Sn4TeS3 (space group Pmn21) | r2SCAN+rVV10 | electron DOS mass mde 1.2 m_e | effective density of states in the conduction band at 300 K 3.2e+19 cm^-3 | energy offset of the second conduction band from the first 0.00 eV | effective hole mass 0.25 m_e | hole density-of-states effective mass 1.4 m_e | Nv at 300 K 4.1e+19 cm^-3
TaNiLaSrO₆ (space group Cm) | r2SCAN+U | electron DOS mass mde 6.5 m_e | effective density of states in the conduction band at 300 K 4.2e+20 cm^-3 | spacing of the two lowest conduction bands in the spin channel of the CBM 0.01 eV | energy offset to the CBM of the other spin channel 0.02 eV | effective hole mass 6.3 m_e | hole density-of-states effective mass 6.3 m_e